Calculated properties

| crystal | functional | lowest optical-branch frequency at the BZ center (negative for an imaginary mode) [cm^-1] | coefficient of linear expansion at 300 K averaged over the three principal axes [×10⁻⁶ K⁻¹] | mode-averaged Grüneisen parameter at T = 300 K | heat capacity Cp at 300 K [J/(mol K)] | 298.15 K entropy [J/(mol K)] |
|---|---|---|---|---|---|---|
| half-Heusler MgCuSn | DFT-PBEsol | 163.0 | 15.50 | 1.646 | 73.23 | 103.65 |